DFT results

Task: estimate the r2SCAN+U+rVV10 result for KCu$_2$MoCl$_8$ (P$\bar{1}$, #2).
Answer: V$_{zz}$(K) -1.75 ×10²¹ V/m², EFG asymmetry (K) 0.17, magnitude of e²qQ/h at the K site 2.55 MHz, highest nuclear quadrupole resonance frequency of potassium 1.28 MHz, V$_{zz}$(Cu) -7.93 ×10²¹ V/m² and EFG asymmetry (Cu) 0.24